DFT results

| Compound | Symmetry | Case | Method | Remark | Result |
|---|---|---|---|---|---|
| scandium rhenium boride Sc2ReB6 | #55 | - | r2SCAN meta-GGA | - | bulk modulus B 234 GPa |
| Ca-Pt-Ga-Sn compound CaPt2GaSn | #129 | - | r2SCAN meta-GGA | - | unit cell dimension a 4.297 Å; unit-cell parameter c 11.07 Å; volumetric mass density 10.05 g/cc; average distance from each atom to its closest neighbor 2.725 Å; minimum interatomic distance 2.539 Å |
| Hg3ZnSe3Te | #6 | - | PET-OMat-S (machine-learned potential) | - | lowest zone-centre optic mode frequency (negative when imaginary) 19.45 cm^-1 |
| BBr3 | #176 | P = 2 GPa | HSE06+D3 | - | ΔV/V -21.76 % |
| cesium bismuth zinc telluride CsBiZnTe3 | #63 | - | r²SCAN shifted to the HSE06 gap with spin–orbit coupling | - | refractive index along the a axis at 589 nm 4.12; real part of the refractive index for E ∥ b at 589 nm 3.55; refractive index nc at 589 nm 2.69 |
| c-BN | - | N vacancy (VN) | r²SCAN with HSE06 band edges | further charges may be stable | (+2/+3) defect level above the top of the valence band 0.50 eV; (+2/+3) defect level below the bottom of the conduction band 5.29 eV; (+1/+2) defect level above the top of the valence band 0.77 eV; (+1/+2) defect level below the bottom of the conduction band 5.02 eV; (−3/+1) defect level above the top of the valence band 4.56 eV; (−3/+1) defect level below the bottom of the conduction band 1.23 eV |
| Cd5S3Se2 | #160 | - | PET-MAD-S 1.6 (machine-learned potential) | - | average volume per atom 26.7 A^3/atom |
| silver magnesium tin selenide Ag2MgSnSe4 | #82 | - | r²SCAN with spin–orbit coupling | - | energy separation between the VBM and the split-off band 0.20 eV; hole-band spin splitting 11 meV; valence-band spin-splitting constant 0.24 eV Å; magnitude of the conduction-band spin splitting 0.00 meV |
| V4InGeN2 | #187 | - | r2SCAN meta-GGA | - | saturation magnetisation μ_0M_s 0.049 T; spin polarisation P(EF) 1 % |
| Ir-Cu-Ga compound IrCuGa3 | #12 | - | r2SCAN meta-GGA | - | bare Drude plasma energy 4.45 eV; smallest principal value of unscreened ħω_p 3.60 eV; lowest volume plasmon energy Ep 15.27 eV; αs (opaque sample) 46 %; visible light transmittance of a 10 nm film 26 %; energy width ΔE of the hyperbolic window 0.00 eV |
| Cu2AgZn2Al2 | C2/m | - | r2SCAN meta-GGA | - | average QTAIM atomic volume of Cu 14.2 Å³; average QTAIM atomic volume of Ag 20.4 Å³; average QTAIM atomic volume of Zn 13.8 Å³; average QTAIM atomic volume of Al 10.7 Å³ |
| Ag2MgSiSe3S | #8 | S vacancy (VS), in the growth environment that most promotes this defect | r²SCAN with HSE06 band edges | - | formation energy in the +2 charge state with the Fermi level at the valence band maximum 0.79 eV; formation energy in the +1 charge state with the Fermi level at the valence band maximum 1.61 eV; formation energy in the 0 charge state with the Fermi level at the valence band maximum 1.59 eV; formation energy in the -1 charge state with the Fermi level at the valence band maximum 3.18 eV; formation energy in the -2 charge state with the Fermi level at the valence band maximum 5.28 eV |